At the HSE06 + SOC level, TiZr2Se6 [#12] shows a undoped conductivity over relaxation time (300 K) of 0.00035 ×10¹⁸ per Ω m s, a undoped conductivity over relaxation time (600 K) of 0.097 ×10¹⁸ per Ω m s and a undoped conductivity over relaxation time (900 K) of 0.83 ×10¹⁸ per Ω m s.
According to HSE06 + SOC, BeHg3Te4 [#121] has a undoped conductivity over relaxation time (a, 300 K) of 6.3e-06 ×10¹⁸ per Ω m s, a undoped conductivity over relaxation time (a, 600 K) of 0.0070 ×10¹⁸ per Ω m s, a undoped conductivity over relaxation time (a, 900 K) of 0.092 ×10¹⁸ per Ω m s, a undoped conductivity over relaxation time (c, 300 K) of 5.1e-06 ×10¹⁸ per Ω m s, a undoped conductivity over relaxation time (c, 600 K) of 0.0060 ×10¹⁸ per Ω m s and a undoped conductivity over relaxation time (c, 900 K) of 0.079 ×10¹⁸ per Ω m s.
According to HSE06 + SOC, Cd4HgSe5 [#160] has a undoped conductivity over relaxation time (a, 600 K) of 0.00080 ×10¹⁸ per Ω m s, a undoped conductivity over relaxation time (a, 900 K) of 0.023 ×10¹⁸ per Ω m s, a undoped conductivity over relaxation time (c, 600 K) of 0.00061 ×10¹⁸ per Ω m s and a undoped conductivity over relaxation time (c, 900 K) of 0.018 ×10¹⁸ per Ω m s.
According to r2SCAN + SOC, AgZnInTe3 [Cm] (remark: The undoped crystal's own electrons and holes change the coefficient by 10 μV/K or more up to 10¹⁸ per cm³ at 600 K and up to 10¹⁹ at 900 K, and the second set's often at heavier doping and lower temperature too. Those values hang on the gap, and on giving electrons and holes the same relaxation time. r2SCAN usually makes a gap too narrow. HSE06 gives these bands a gap of 0.87 eV) has a undoped conductivity over relaxation time (300 K) of 7.6e-05 ×10¹⁸ per Ω m s, a undoped conductivity over relaxation time (600 K) of 0.025 ×10¹⁸ per Ω m s and a undoped conductivity over relaxation time (900 K) of 0.22 ×10¹⁸ per Ω m s.